{"compound": "Co3Se4", "space_group": "C2/m", "method": "HSE", "electron effective mass along the lightest direction [m₀]": 0.35, "conduction-band effective mass along the heaviest axis [m₀]": 1.9, "DOS effective mass md* of the conduction band [m₀]": 1.4, "Nc at 300 K [cm⁻³]": 4.3e+19, "hole effective mass mp* [m₀]": 0.39, "smallest principal hole effective mass [m₀]": 0.24}
{"compound": "orthorhombic Cu2GeSe3", "space_group": "Imm2, No. 44", "measured": "hole mass = 0.4 m_e", "method": "HSE06 + SOC", "electron effective mass along the lightest direction [m₀]": 0.15, "conduction-band effective mass along the heaviest axis [m₀]": 0.30, "DOS effective mass md* of the conduction band [m₀]": 0.42, "Nc at 300 K [cm⁻³]": 6.8e+18, "hole effective mass mp* [m₀]": 0.37, "smallest principal hole effective mass [m₀]": 0.17}